Calculated properties

formula, symmetry, system, theory, remark, result, measured
Sr2ZrNbO6, Fm-3m, -, DFT (r2SCAN), -, elastic stiffness constant C11 359 GPa; elastic stiffness constant C12 86.3 GPa; elastic stiffness constant C44 65.6 GPa, -
orthorhombic Zr5SrN7, Cmcm, -, DFT (r2SCAN), -, elastic stiffness constant C11 412 GPa; elastic stiffness constant C12 111 GPa; elastic stiffness constant C13 109 GPa; elastic stiffness constant C22 382 GPa; elastic stiffness constant C23 129 GPa; elastic stiffness constant C33 285 GPa, -
orthorhombic HgCd4S3Se2 (010), Imm2, 10.5 Å thin film, HSEsol, -, conduction band minimum below the vacuum level 4.5 eV, -
tetragonal Ga2AuV, P4/mmm, -, DFT (r2SCAN), -, absolute value of the spin moment μS at the V site (SOC included) 1.81 Bohr magnetons, -
triclinic Mo2WMgSe6, P-1, -, r2SCAN+rVV10, the magnetic order is undecided, magnetization M 0.0 μB per atom, -
La4AgAl, P21/m, -, DFT (r2SCAN), -, reflectivity (450 nm) 58 %; reflectivity (550 nm) 64 %; reflectivity (633 nm) 66 %; reflectivity (650 nm) 65 %, -
tetragonal ReGd2O5, P4/n, -, DFT (r2SCAN), -, Néel temperature TN 3.7 K; T_ord (mean field) 7.9 K; ΘCW -9.5 K; magnon band width 0.61 meV; maximum spin-wave velocity 0.24 km s⁻¹, -
rhombohedral Zn3Mg2S3Te2 (11-20), R3m, 8.2 Å thin film, hybrid DFT (HSE06), -, E_vac − E_VBM 6.1 eV, -
rhombohedral Sr6BiAlB6O18, R-3, "neutral V(B), B-rich", DFT (r2SCAN), -, E_form 8.7 eV, -
amorphous LaYO3/GaN heterojunction, -, -, r2SCAN with hybrid band edges, a learned potential made the glass; this method failed a lab check: barrier for electrons, CBO (LaYO3 relative to GaN) 1.65 eV, -
orthorhombic Cu3CaO4, Cmmm, -, DFT (r2SCAN), -, elastic stiffness constant C11 392 GPa; elastic stiffness constant C12 151 GPa; elastic stiffness constant C13 22.5 GPa; elastic stiffness constant C22 389 GPa; elastic stiffness constant C23 22.5 GPa; elastic stiffness constant C33 99.5 GPa, -
orthorhombic magnesium orthosilicate, Fddd, -, DFT (r2SCAN), -, effective mass of electrons along the crystallographic c axis 0.39 m₀; me*[010] 0.41 m₀; me*[100] 0.42 m₀, -
NiFe2O4, Imma, -, r2SCAN+U, -, D_calc 5.28 g/cc; decomposition energy (negative if stable) 24 meV atom⁻¹, "NiFe2O4 (inverse spinel, Fd-3m): density = 5.33 g/cm³ (powder)"
KBaRu2O8, C2/m, -, DFT (r2SCAN), -, saturation magnetic polarisation Js 0.16 T; spin polarisation at the Fermi level 100 %, -
cubic KSb2O4, Fd-3m, -, r2SCAN+rVV10, -, degree of current spin polarization (negative when minority-spin dominated) -99 %; rms Fermi velocity 1.08 10⁵ m/s; minimum plasma frequency over all directions 0.50 eV; ρλ 224.2 10⁻¹⁶ Ω m²; minimum ρλ over the transport axes 224.2 10⁻¹⁶ Ω m²; resistivity–mean free path product along the least favorable axis 224.2 10⁻¹⁶ Ω m², -
trigonal Zn2Au3Zr, P-3m1, -, DFT (r2SCAN), -, "hyperbolic spectral bandwidth Δ(ħω) 0.00 eV; mean ε2 over 800–2500 nm (interband only, no Drude term) 49", -
tetragonal CuBaSeF, P4/nmm, Pm(Cu), r2SCAN with HSE06 band edges, -, "E_ZPL (hole capture, initial charge +1) 1.53 eV; Franck–Condon shift for hole capture at charge +1 0.35 eV; average phonon energy for hole capture in charge state +1 18 meV; lower-bound estimate of the Huang–Rhys parameter S for hole trapping in charge state +1 19.6; ΔEb (classical, nonradiative hole capture, q = +1) 0.97 eV; luminescence peak if a centre of charge +1 captures a hole radiatively 1.17 eV", -
cubic In2Sc6B, Fm-3m, -, DFT (r2SCAN), -, DOS at EF 0.74 per eV per atom, -
Sr2Pd3Cu, P63/mmc, -, DFT (r2SCAN), -, atomic volume 20 A^3/atom, -
orthorhombic Fe5YB2, Immm, -, DFT (r2SCAN), -, reflectivity (450 nm) 56 %; reflectivity (550 nm) 55 %; reflectivity (633 nm) 57 %; reflectivity (650 nm) 57 %, -
tetragonal strontium orthostannate, P42/ncm, uniaxial [001] strain of +0.5%, PBEsol0, -, optical absorption threshold at 10 per micron 6.135 eV; optical reflectance for 589 nm light 8.392 %; refractive index at a wavelength of 589 nm 1.816; k (589 nm) 0.000; refractive index at a wavelength of 193 nm 2.166; k (193 nm) 0.207, -
hexagonal Ga3InAg3, P63/mmc, -, DFT (r2SCAN), -, EFG tensor eigenvalue Vzz for Ag 1.21 ×10²¹ V/m²; quadrupole asymmetry parameter for silver 0.92; EFG tensor eigenvalue Vzz for In -8.12 ×10²¹ V/m²; quadrupole asymmetry parameter for indium 0.00; magnitude of the In quadrupole coupling constant 152 MHz; highest nuclear quadrupole resonance frequency of indium 25.3 MHz, -
cubic AlAgPdZr, F-43m, -, DFT (r2SCAN), -, ωp 3.92 eV; rms Fermi velocity ⟨v_F²⟩^(1/2) 5.30 ×10⁵ m/s; resistivity–mean free path product (ρλ) 17.4 ×10⁻¹⁶ Ω m², -
hexagonal AlGaZn2Ti2, P-6m2, -, DFT (r2SCAN), -, "mean ε2 over 800–2500 nm (interband only, no Drude term) 29", -
tetragonal YbCs2Cl4, I4/mmm, electrons, r2SCAN + SOC, "The undoped crystal's own electrons and holes change the coefficient by 10 μV/K or more up to 10¹⁹ per cm³ at 600 K and up to 10²⁰ at 900 K, and the second set's often at heavier doping and lower temperature too. Those values hang on the gap, and on giving electrons and holes the same relaxation time. r2SCAN usually makes a gap too narrow", 300 K Seebeck coefficient when doped to 1e+18 carriers per cubic centimeter -373 uV/K; 300 K Seebeck coefficient when doped to 1e+19 carriers per cubic centimeter -194 uV/K; 300 K Seebeck coefficient when doped to 1e+20 carriers per cubic centimeter -60 uV/K, -
orthorhombic SnZnCs2, Cmcm, -, DFT (r2SCAN), -, energy above hull (E_hull) 0.0 meV atom⁻¹; atomization energy per atom 1.78 eV per atom; D_calc 4.23 g/cc; ΔHf (incl. SOC) -0.259 eV per atom, -
Ba4As2S, I-42d, at 600 K, r2SCAN+rVV10, -, phonon frequency at which cumulative κ_lat reaches 50% of the total 29 cm-1; phonon frequency at which cumulative κ_lat reaches 90% of the total 85 cm-1, -
orthorhombic Mn2Si13C11N4, Cmc21, -, DFT (r2SCAN), -, magnetization M 0.0 μB per atom, -
hexagonal Mn6ZrSi6, P6/mmm, -, DFT (r2SCAN), -, G-modulus 132 GPa; modulus of elasticity 315 GPa, -
triclinic Bi2SrB4O10, P-1, holes, HSE06 + SOC, -, maximum S²σ/τ at 300 K 11 ×10¹⁰ W/(m K² s); maximum S²σ/τ at 600 K 10 ×10¹⁰ W/(m K² s); maximum S²σ/τ at 900 K 10 ×10¹⁰ W/(m K² s), -
monoclinic AlBaBrCl4, C2/m, -, r2SCAN+rVV10, -, average Bader charge of Ba 1.61 e; average Bader charge of Al 2.46 e; average Bader charge of Br -0.75 e; average Bader charge of Cl -0.83 e, -
sarcopside-type Co3(PO4)2, P21/c, at 300 K, r2SCAN+U, -, phonon frequency at which cumulative κ_lat reaches 50% of the total 66 cm-1; phonon frequency at which cumulative κ_lat reaches 90% of the total 167 cm-1, -